Q: What does DFT-PBEsol give for BaHf2O6Sr (Fm-3m, cubic)?
A: The mass density is 8.038 g cm⁻³, the avg. NN distance rNN is 2.232 Å, the lattice parameter a is 8.244 Å and the ⟨d⟩ from the Hf site to its 6 NNs is 2.061 Å.

Task: estimate the r2SCAN+rVV10 result for NiAs-type IrTe.
Answer: formation energy per atom 0.07 eV per atom

Q: What does DFT-PBE give for Ca2O6SnTi (P4/mmm, tetragonal) (at 12 GPa)?
A: The hole effective mass mh* harmonically averaged over directions is 1.079 m0.

Task: estimate the DFT-PBEsol result for Pt2Th (I4/mmm, tetragonal).
Answer: ω_log 11.4 meV and λ × mean-squared phonon energy 21 meV²

Experiment gives TiN (Fm-3m) a formation enthalpy of -334 kJ/mol.
Task: estimate the DFT-r2SCAN result for rock-salt TiN (Fm-3m).
Answer: formation energy per atom -1.94 eV per atom

Task: estimate the PBE+D3(BJ) result for a nanosheet of S2Se4Sn3 (Cm, monoclinic) (1 layer).
Answer: energy of cleavage 0.35 J/m^2

Q: What does DFT-r2SCAN give for Be4CuSc (Cmmm, orthorhombic)?
A: The electrical resistivity at 300 K is 11.0 uOhm cm.

Q: What does GLLB-SC give for AlGa2Sb3 (I-4m2, tetragonal)?
A: The hole effective mass mh* harmonically averaged over directions is 0.102 m0.